Calculations on double perovskite Ca₂ScSbO₆ with Boltzmann equation in the hybrid HSE06 yield a wave-like tunneling fraction of κ_L at 300 K from the Boltzmann transport equation with HSE06 of 8.08 %, a ratio of largest to smallest principal lattice thermal conductivity at 300 K from the phonon Boltzmann equation at the HSE06 level of 1.09, a HSE06-BTE phonon thermal conductivity at 300 K, minimised over all directions of 6.48 W/m-K, a mean relative phonon linewidth at 300 K (HSE06) of 1.9 % and an average lattice thermal conductivity at 300 K from the Boltzmann transport equation (HSE06) of 6.70 W/m-K.

Calculations on LiBeP [P4/nmm] with Boltzmann equation in the hybrid HSE06 yield a wave-like tunneling fraction of κ_L at 300 K from the Boltzmann transport equation with HSE06 of 2.91 %, a ratio of largest to smallest principal lattice thermal conductivity at 300 K from the phonon Boltzmann equation at the HSE06 level of 2.14, a HSE06-BTE phonon thermal conductivity at 300 K, minimised over all directions of 5.29 W/m-K, a phonon ⟨Γ/ω⟩ at 300 K (HSE06, BTE) of 2.04 % and an orientation-averaged phonon thermal conductivity at 300 K calculated with the HSE06 hybrid functional of 9.3 W/m-K.